1. YMnTeO6 in C2/c: r²SCAN+U field gradient Vzz (Y) -6.09 ×10²¹ V/m², field gradient's asymmetry (Y) 0.26, field gradient Vzz (Mn) -5.41 ×10²¹ V/m², field gradient's asymmetry (Mn) 0.39, quadrupole coupling size (Mn) 43.1 MHz, highest NQR line (Mn) 12.6 MHz
2. SnO in Pca2₁: r²SCAN+rVV10 field gradient Vzz (Sn) -26.4 ×10²¹ V/m², field gradient's asymmetry (Sn) 0.24, field gradient Vzz (O) -7.20 ×10²¹ V/m², field gradient's asymmetry (O) 0.22, quadrupole coupling size (O) 4.46 MHz, highest NQR line (O) 1.33 MHz